crystal  functional  remark  result
1L antimonene contacted by Al(111)  r²SCAN+rVV10  -  work per unit area to rigidly separate the interface 0.563 J/m^2; sheet-to-surface distance 2.78 Å; work function Φ of the contact 4.075 eV
1L MoSi2N4 contacted by ZrSiSe  r²SCAN+rVV10  -  work per unit area to rigidly separate the interface 0.305 J/m^2; sheet-to-surface distance 3.336 Å; work function Φ of the contact 4.902 eV; ΔE_vac on adding the sheet -0.079 eV
1L PbI2 contacted by CuZn(110)  r²SCAN+rVV10  -  work per unit area to rigidly separate the interface 0.273 J/m^2
1L Bi2Te3 contacted by Au(100)  r²SCAN+rVV10  -  work per unit area to rigidly separate the interface 0.862 J/m^2; sheet-to-surface distance 2.537 Å; work function Φ of the contact 5.181 eV; ΔE_vac on adding the sheet -0.686 eV
1L MoS2 contacted by Ti2CCl2  r²SCAN+rVV10  -  work per unit area to rigidly separate the interface 0.300 J/m^2; sheet-to-surface distance 3.219 Å; work function Φ of the contact 4.625 eV; ΔE_vac on adding the sheet 0.170 eV
1L SnS contacted by Ru(10-11)  r²SCAN+rVV10  the sheet didn't stay whole  work per unit area to rigidly separate the interface 3.111 J/m^2; sheet-to-surface distance 2.062 Å; work function Φ of the contact 5.072 eV; ΔE_vac on adding the sheet -0.893 eV
1L PdSe2 contacted by Rh(111)  r²SCAN+rVV10  the sheet didn't stay whole  work per unit area to rigidly separate the interface 2.663 J/m^2; sheet-to-surface distance 2.046 Å; work function Φ of the contact 5.212 eV; ΔE_vac on adding the sheet 0.078 eV
1L PdSe2 contacted by Au(111)  r²SCAN+rVV10  -  work per unit area to rigidly separate the interface 0.803 J/m^2; sheet-to-surface distance 2.54 Å; work function Φ of the contact 5.30 eV; ΔE_vac on adding the sheet -0.588 eV
1L PtS2 contacted by Sb(0001)  r²SCAN+rVV10  -  work per unit area to rigidly separate the interface 0.263 J/m^2; sheet-to-surface distance 3.284 Å; work function Φ of the contact 4.131 eV; ΔE_vac on adding the sheet 0.608 eV
1L HfSe2 contacted by Al(111)  r²SCAN+rVV10  -  work per unit area to rigidly separate the interface 0.480 J/m^2; sheet-to-surface distance 2.963 Å; work function Φ of the contact 4.051 eV
1L MoSSe (Se side down) contacted by Al(110)  r²SCAN+rVV10  -  work per unit area to rigidly separate the interface 0.597 J/m^2; sheet-to-surface distance 2.63 Å; work function Φ of the contact 4.10 eV
1L α-In2Se3 (tetrahedral In down) contacted by Os(0001)  r²SCAN+rVV10  the sheet didn't stay whole  work per unit area to rigidly separate the interface 2.473 J/m^2; sheet-to-surface distance 2.229 Å; work function Φ of the contact 5.511 eV; ΔE_vac on adding the sheet -0.180 eV